When O4 Sn1 W1 in P2/c, monoclinic is calculated with r2SCAN shifted to the HSE06 gap, the direct absorption onset at α = 1 μm⁻¹ is 3.16 eV, the theoretical absorption onset energy minus bandgap is 0.07 eV, the direct absorption onset at α = 10 μm⁻¹ is 3.76 eV, the linear absorption coefficient (direct transitions, 589 nm) is 0.00 per μm and the ideal solar cell efficiency for a 0.5 μm thick absorber with direct absorption only is 2.9 %.

We ran r²SCAN on Cu1 Ni3 in Cmmm, orthorhombic and found that its ΔH_f is 0.04 eV/atom.

When Ba2Cu3O4F2 in I4/mmm is calculated with r²SCAN (remark: may be too low, without LO-TO splitting), the max. phonon frequency is 616 cm^-1.

We ran r2SCAN+rVV10 shifted to the HSE06 gap on C10H14Cl4CoN4 in C2/c and found that its RI at 589 nm (vibration direction 28° from a) is 1.61, its refractive index at 589 nm for light polarized along b is 1.76 and its n at 589 nm along the indicatrix axis 21° from the crystallographic c axis is 1.81.

When HgGaAlTe2Se2 in C2 is calculated with r2SCAN+rVV10 shifted to the HSE06 gap, the long-wavelength refractive index is 2.83, the high-frequency dielectric constant ε_∞ is 8.00, the refractive index n (λ = 589 nm) is 3.29, the zero-frequency electronic birefringence Δn(0) is 0.144, the Δn(589 nm) is 0.357 and the direct absorption onset at α = 1 μm⁻¹ is 1.78 eV.

We ran r²SCAN on Fe1 Nb3 in Pm-3n, cubic and found that its reflectance (λ = 450 nm) is 63 %, its reflectance (λ = 550 nm) is 66 %, its reflectance (λ = 633 nm) is 70 % and its reflectance (λ = 650 nm) is 70 %.

We ran r²SCAN on Cu3 Sc3 Zr2 in Immm, orthorhombic and found that its ρλ figure of merit along the worst transport axis is 22.2 ×10⁻¹⁶ Ω m².

We ran r²SCAN on a (110)-oriented Ag5 Ca2 surface in Ibam, orthorhombic and found that its surface energy is 0.76 J/m².

We ran r²SCAN on TbZnSn in P63/mmc and found that its ħω_max is 25 meV.

We ran r²SCAN on Pd1 Pt6 Ti1 in P4/mmm, tetragonal and found that its plasma energy ħω_p is 5.32 eV, its root-mean-square Fermi velocity is 4.26 ×10⁵ m/s, its ρλ is 8.21 ×10⁻¹⁶ Ω m², its lowest Drude plasma frequency is 5.01 eV, its max. plasma freq. is 5.47 eV and its ρ_0λ along the best axis is 8.07 ×10⁻¹⁶ Ω m².

We ran AM05 on YRh2PtB in P4/mmm (remark: without LO-TO splitting) and found that its highest-frequency Γ mode without LO–TO splitting is 603 cm^-1.

We ran r²SCAN on Ta3 W1 in P2/m, monoclinic and found that its interband contribution to ε_2 at 0.5 eV is 74, its interband contribution to ε_2 at 0.75 eV is 29, its interband contribution to ε_2 at 1 eV is 14, its interband contribution to ε_2 at 1.25 eV is 9.3, its interband contribution to ε_2 at 1.5 eV is 9.3 and its interband contribution to ε_2 at 2 eV is 14.